Computed values

| compound | space group | functional | result |
|---|---|---|---|
| tetragonal MgHgSn₂As₄ | I-4 | r2SCAN+rVV10 | net moment per formula unit 0.00 μB |
| hexagonal Sc₂Al | P6₃/mmc | revTPSS | total spin moment 0.00 μB/formula unit |